Calculated properties

## Li2MgGeS2Se2 (space group #5)
PET-OMAD-S (machine-learned potential) results
cell volume V (Z = 2): 350.3 Å³

## MgAl2HfO6 (space group R3)
MACE-MPA-0 (machine-learned potential) results
volume of the unit cell (hexagonal axes, 30 atoms): 299.8 Å³
volume per atom: 9.994 Å³